Computed values

Calculations on Ti on Sc's site in CaSc2TiO6 [R3] (site 3a at 0 0 0.22) with r²SCAN with HSE06 band edges (remark: further charges may be stable) yield a FWHM at 300 K of the luminescence from hole capture by a centre of charge 0 of 0.57 eV.
Calculations on Zr incorporated on the Er sublattice (Zr_Er) in ErMoO4Cl [No. 12] with r²SCAN with HSE06 band edges (remark: further charges may be stable) yield a FWHM at 300 K of the luminescence from hole capture by a centre of charge 0 of 0.72 eV.
With r²SCAN with HSE06 band edges, we obtain for Cl on O's site in Li4WO5 [P-1] (site 2i at 0.28 0.01 0.25) (remark: further charges may be stable) a FWHM at 300 K of the luminescence from hole capture by a centre of charge 0 of 0.74 eV.
Calculations on a N vacancy defect (Vac_N) in Ga2AlN3 [No. 44] (Wyckoff 4d, x = 0, y = 0.16, z = 0.76) with r²SCAN with HSE06 band edges yield a FWHM at 300 K of the luminescence from hole capture by a centre of charge 0 of 0.51 eV.
Calculations on interstitial Si in chalcopyrite CdSiAs2 [I-42d] with r²SCAN with HSE06 band edges yield a FWHM at 300 K of the luminescence from hole capture by a centre of charge 0 of 0.25 eV.
With r²SCAN+rVV10 with HSE06 band edges, we obtain for Mn on Sc's site in Sr3ScP3 [P21/c] (remark: further charges may be stable) an emission linewidth at 300 K for electron capture by the 0 charge state of 0.33 eV.
With HSE06 hybrid DFT, we obtain for a B-on-N antisite (B_N) in boron nitride [No. 216] an emission linewidth at 300 K for electron capture by the 0 charge state of 0.85 eV.
Calculations on Si on P's site in β-ZnP2 [P21/c] (site 4e at 0.08 0.74 0.89) with DD-RSH-CAM yield a FWHM at 300 K of the luminescence from hole capture by a centre of charge -1 of 0.23 eV.